Calculated properties

C4H8N2O3 (P21), at 1 GPa | HSE06+D3 | longest distance from O to its first shell of neighbours: 1.261 Å | change in volume: -3.812 %
triclinic C2BrNO (No. 2), at 3 GPa | HSE06+D3 | longest distance from O to its first shell of neighbours: 1.192 Å | change in volume: -22.24 %